crystal; space group; functional; result
Sr4RhBr5; C2/m, monoclinic; r²SCAN+rVV10 shifted to the HSE06 gap; "static refractive index n(0) 2.35; electronic contribution to the dielectric constant 5.52; refractive index at 589 nm 2.49; birefringence in the long-wavelength limit 0.334; optical anisotropy Δn (589 nm) 1.204; E_onset (direct absorption, α = 1/μm) 1.36 eV"
Ra2PbHfO6; Fm-3m; r²SCAN shifted to the HSE06 gap; "static refractive index n(0) 2.11; electronic contribution to the dielectric constant 4.46; refractive index at 589 nm 2.17; Abbe number 23; E_onset (direct absorption, α = 1/μm) 3.76 eV; calculated absorption onset relative to the band gap 0.29 eV"